Task: give the experimental result for Zr6Cl12 (Zr6I12 type, R-3, hexagonal axes, 54 atoms per cell, X-ray powder diffraction).
Answer: volume of the unit cell 1280 Å³, or 23.70 Å³ per atom

Task: give the experimental result for VC (B1, Fm-3m, Z = 4).
Answer: volume of the unit cell 72.25 Å³, or 9.03 Å³ per atom